First-principles data

| Compound | Space group | Case | Method | Remark | Result |
|---|---|---|---|---|---|
| magnesite (MgCO3) | R-3c | F on O's site | r2SCAN with HSE06 band edges | - | emission FWHM at 300 K for hole capture in charge state 0 1.10 eV |
| orthorhombic RbNb3O6(TeO3)2 | Pbcm | - | r2SCAN shifted to the HSE06 gap | - | index of refraction along a at a wavelength of 589 nm 2.17; refractive index nb at 589 nm 2.10; refractive index n in the crystallographic c direction at λ = 589 nm 2.21 |
| tetragonal Ni(VO)2(PO4)2·4H2O | I4/m | - | r2SCAN+U | - | mh (∥ ab) 6.7 m0; mh* along c 32 m0 |
| tetragonal EuVNiAs2 | I-4m2 | - | r2SCAN | - | lowest q = 0 optical phonon frequency ν_opt (minus sign if imaginary) 76.85 1/cm |
| IrPt3Rh4 | R-3m | at 1.5 GPa | HSE06 | - | lowest q = 0 optical phonon frequency ν_opt (minus sign if imaginary) 109.4 1/cm |
| monoclinic Sr3P14 | P2_1/c | substitutional sulfur impurity at the phosphorus site, Wyckoff position 4e (0.43, 0.55, 0.82), at the chemical potential limit most favorable to the defect | r2SCAN with HSE06 band edges | further charges may be stable | defect formation energy of the +1 charge state for EF at the valence band edge 0.61 eV; defect formation energy of the 0 charge state for EF at the valence band edge 2.12 eV; defect formation energy of the -1 charge state for EF at the valence band edge 3.85 eV |
| tetragonal Sr5Pb3 | I4/mcm | temperature: 300, doping: 20 | r2SCAN | - | n-type Nv*K* at 300 K and a carrier density of 10²⁰ cm⁻³ 2.3; Fermi surface complexity factor at 300 K for a hole concentration of 10²⁰ cm⁻³ 1.6; two-signed thermopower at 300 K 2 μV K⁻¹ |
| tetragonal LaPdAgAl2 | P4/nmm | - | r2SCAN | - | interband part of Im ε(ω) at a photon energy of 0.5 eV 89; interband part of Im ε(ω) at a photon energy of 0.75 eV 47; interband part of Im ε(ω) at a photon energy of 1 eV 28; interband part of Im ε(ω) at a photon energy of 1.25 eV 19; interband part of Im ε(ω) at a photon energy of 1.5 eV 17; interband part of Im ε(ω) at a photon energy of 2 eV 12 |
| hexagonal RuNi2Cu | P-6m2 | [1-100] axis strained uniaxially by -1.5% | PBEsol | - | calculated band gap Eg 0.00 eV |
| monoclinic barium bromate (Ba(BrO3)2) | C2/c | electron carriers | r2SCAN + spin-orbit coupling | - | absolute Seebeck coefficient S(T = 300 K) at doping level N = 1e+18 cm⁻³ -661 μV K⁻¹; absolute Seebeck coefficient S(T = 300 K) at doping level N = 1e+19 cm⁻³ -463 μV K⁻¹; absolute Seebeck coefficient S(T = 300 K) at doping level N = 1e+20 cm⁻³ -265 μV K⁻¹; absolute Seebeck coefficient S(T = 300 K) at doping level N = 1e+21 cm⁻³ -79 μV K⁻¹ |
| WFeB | Pnma | (001) surface, ending in Fe over B | r2SCAN | - | displacement of surface iron atoms away from the middle of the slab 0.03 Å |
| HfTe0.519S1.481 | P-3m1 | randomly mixed alloy | r2SCAN+rVV10 | - | energy of mixing 19.9 meV atom⁻¹; mixing enthalpy interaction parameter 0.156 eV per shared site; density 6.38 g/cc; relative volume deviation from Vegard's law 4.0 % |
| orthorhombic Ta4SiC2 | Cmcm | - | r2SCAN with the coupling to phonons | - | electronic specific heat coefficient γ calculated with r2SCAN 7.43 mJ/(mol K²) |
| monoclinic MnAl4 | Cm | - | r2SCAN | - | Mn 3d PDOS at EF (states/eV/Mn atom) 0.55; Al 3p PDOS at EF (states/eV/Al atom) 0.13 |
| amorphous La2O3 | - | F on O's site, mean over sites | r2SCAN | the same calculation in HSE06 failed its lab check; a learned potential made the glass | trap level Et − Ev (0/+) 3.23 eV; trap level Et − Ev (-/0) 3.44 eV; trap level Et − Ev (-/+) 3.34 eV |
| trigonal HgAs2 | P-3m1 | (0001)-oriented surface, top layer half a plane of Hg, then As, from the bulk band edges | HSE06 | - | CBM depth below vacuum 4.35 eV |
| cubic YSc3O6 | Ia-3 | mobile holes (h⁺) | HSE06 + spin-orbit coupling | - | absolute Seebeck coefficient S(T = 900 K) at doping level N = 1e+18 cm⁻³ 814 μV K⁻¹; absolute Seebeck coefficient S(T = 900 K) at doping level N = 1e+19 cm⁻³ 616 μV K⁻¹; absolute Seebeck coefficient S(T = 900 K) at doping level N = 1e+20 cm⁻³ 417 μV K⁻¹; absolute Seebeck coefficient S(T = 900 K) at doping level N = 1e+21 cm⁻³ 218 μV K⁻¹ |
| tetragonal AgCd2InSe4 | I-42m | - | r2SCAN and r2SCAN+rVV10 | - | εs 10.5 |
| tetragonal Hf8RhPd3 | P4/mmm | - | r2SCAN | - | Fermi-level density of states 0.66 per eV per atom |
| Hf3Zr2S2Se8 | Cm | sheet, 2 layers | r2SCAN+rVV10 | - | orientationally averaged effective hole mass (harmonic average) 0.209 m0 |
| triclinic TiNb2O4 | P-1 | - | r2SCAN | - | ΔHf -2.69 eV/atom |
| CaAu2Si | Cmcm | - | r2SCAN | - | CIE L* 72; colour parameter a* 0.00; b* (CIELAB color) -6; C* 6 |
| tetragonal Sc4Li3AgSe8 | I-4 | - | HSE06 | - | ΔHf -1.63 eV/atom |
| triclinic C36H34N4O4 | P-1 | - | r2SCAN+rVV10 | - | effective mass of electrons 33.00 m0 |